Simulation summary

r2SCAN meta-GGA run on Al₆NiCo₅ [P2/m, monoclinic] finished: volume of the conventional unit cell (Z = 1) = 135.9 Å³
HSE06 hybrid DFT run on Sc2PdAg [Immm] finished: unit cell volume = 152.4 Å³, number of atoms in the cell = 8
DFT (PBEsol) run on CaLi₂I₄ [C2/m, monoclinic] finished: volume of the unit cell = 492.7 Å³, number of formula units Z = 2
DFT-LDA run on HgCd₂STe₂ [Imm2, orthorhombic] finished: volume of the unit cell (12 atoms) = 360.6 Å³, volume per atom = 30.05 Å³
r2SCAN meta-GGA run on Sr3Ga2N4 [Pnna] finished: unit cell volume = 581.4 Å³, number of atoms in the cell = 36
r2SCAN+rVV10 run on elpasolite ScNaCs₂F₆ [Fm3̄m, cubic] finished: volume of the conventional unit cell = 669.6 Å³, number of atoms in the cell = 40
rev-vdW-DF2 run on Pb2CuO2Cl2 [I4/mmm] finished: cell volume V (Z = 2) = 254.3 Å³
CHGNet 0.3.0 (machine-learned potential) run on fcc Mo finished: volume of the unit cell = 64.66 Å³, number of atoms in the cell = 4, volume per atom = 16.16 Å³
rev-vdW-DF2 run on MoWSTe₃ [Imm2, orthorhombic] finished: cell volume (24 atoms) = 566.9 Å³
r2SCAN+U+rVV10 run on HfMn₂Si₂O₉ [Cm, monoclinic] finished: conventional cell volume = 329.8 Å³, number of formula units Z = 2, volume per atom = 11.78 Å³
r2SCAN+D4 run on TlKSi [P6̄m2, hexagonal] finished: cell volume (Z = 1) = 95.00 Å³, volume per atom = 31.67 Å³
r2SCAN meta-GGA run on Y3CuSn3 [C2/m] finished: conventional cell volume = 697.2 Å³, number of formula units Z = 4
BEEF-vdW run on Tl₂YLaTe₂S₂ [P2/m, monoclinic] finished: volume of the conventional unit cell (8 atoms) = 273.3 Å³
r2SCAN+D3(BJ)-ATM run on GaIn₃Se₆ [R3, rhombohedral] finished: cell volume (hexagonal axes) = 733.0 Å³, number of formula units Z = 3, volume per atom = 24.43 Å³
DFT (PBEsol) run on HfTl [Cmcm] finished: volume of the conventional unit cell = 179.1 Å³, number of atoms in the cell = 8, volume per atom = 22.39 Å³
DFT (PBEsol) run on Al₄Sb₃N [P4̄3m, cubic] finished: unit cell volume = 183.4 Å³, number of formula units Z = 1, volume per atom = 22.92 Å³